Crystal; Case; Method; Remark; Result
Zr50Ni24B19Ir7 glass; -; r2SCAN; a learned potential made the glass; "density 7.756 g/cm³; formation energy -0.404 eV/atom"
4H-carborundum; Mg(Si)-C(i) complex; HSE06; "Mg_Si–C_i(+2) can rearrange into a lower defect; Mg_Si–C_i can rearrange into a lower defect"; net spin moment (charge +2) 0 μB